Calculated properties

compound, symmetry, functional, result
Pb4S2SeTe, "C2/m, monoclinic", revTPSS, conventional cell volume 459.8 Å³; number of atoms in the cell 16
KAlSbCl7, "Cc, monoclinic", DFT (PBE), unit cell volume (Z = 4) 1478 Å³
V4N3, "Fmmm, orthorhombic", DFT (PBEsol), cell volume V 259.4 Å³; number of atoms in the cell 28
LaYCu2Sb4, "P4mm, tetragonal", r2SCAN+rVV10, cell volume V (8 atoms) 189.0 Å³; volume per atom 23.63 Å³
VCr4GeB2, "I4/mcm, tetragonal", DFT (r2SCAN), unit cell volume 341.8 Å³; number of atoms in the cell 32
ordered CdSe0.75S0.25, "P-43m, cubic", Stillinger-Weber (force field), volume of the conventional unit cell 215.6 Å³; number of atoms in the cell 8
Sr3AuSn3Bi2, P-62m, r2SCAN+rVV10, unit cell volume 274.5 Å³; number of atoms in the cell 9
Ta2NiAl3, R-3m, hybrid DFT (HSE06), cell volume V (hexagonal axes) 263.1 Å³; number of formula units Z 3; volume per atom 14.61 Å³
AgCoP, "P4/nmm, tetragonal", PET-OMat-S (machine-learned potential), volume of the unit cell (6 atoms) 84.65 Å³; volume per atom 14.11 Å³
YCoBi2, P4/nmm, DFT (PBEsol), volume of the unit cell 184.5 Å³; number of atoms in the cell 8
Li2YAu4, I4/mmm, DFT (r2SCAN), unit cell volume (Z = 2) 255.2 Å³; volume per atom 18.23 Å³
BaSrAu4O4, "I-4m2, tetragonal", DFT-LDA, cell volume V (20 atoms) 347.4 Å³
SnSi3, "Pmm2, orthorhombic", DFT-LDA, unit-cell volume 179.5 Å³; number of formula units Z 2; volume per atom 22.44 Å³
Ca2MgGeN, P4/mmm, DFT (PBEsol), cell volume V (Z = 1) 96.78 Å³
bcc argon, "Im-3m, cubic", HSE06+D3, cell volume V 88.51 Å³; number of atoms in the cell 2
Ge2ON2, Cmc21, DFT (r2SCAN), unit cell volume (20 atoms) 276.0 Å³